Computed values

Q: What does Boltzmann equation in r²SCAN+U give for ScCrO4 [#35] (remark: without scattering by spins)?
A: The lattice thermal conductivity anisotropy κ_max/κ_min at 300 K (r2SCAN+U, BTE) is 1.41, the r2SCAN+U BTE phonon thermal conductivity κ_ph in the direction of poorest heat conduction at 300 K is 5.14 W/m·K, the average lattice thermal conductivity at 300 K from the Boltzmann transport equation with r2SCAN+U is 5.87 W/m·K and the average lattice thermal conductivity at 300 K for a grain size of 20 nm (r2SCAN+U) is 3.74 W/m·K.

Task: estimate the Boltzmann equation in r²SCAN+U result for SrZnCr(PO4)2 [#2] (remark: without scattering by spins).
Answer: lattice thermal conductivity anisotropy κ_max/κ_min at 300 K (r2SCAN+U, BTE) 1.65, r2SCAN+U BTE phonon thermal conductivity κ_ph in the direction of poorest heat conduction at 300 K 1.39 W/m·K and isotropically averaged lattice contribution to the thermal conductivity at 300 K (DFT+U, r2SCAN functional) 1.90 W/m·K